DFT results

## orthorhombic SnSe (Pnma)
PET-OMATPES (a learned potential that was trained on r2SCAN), at its own relaxed structure and not DFT's results
conventional cell volume (8 atoms): 226.0 Å³

## FeCd₃Se₄ (P4̄2m)
r²SCAN results
conventional cell volume (8 atoms): 218.2 Å³

## rocksalt TiC (Fm3̄m)
GFN1-xTB (tight binding) results
conventional cell volume: 78.38 Å³
number of atoms in the cell: 8
volume per atom: 9.797 Å³

## YTaON2 (Ama2)
r²SCAN results
conventional cell volume: 241.8 Å³
number of formula units Z: 4
volume per atom: 12.09 Å³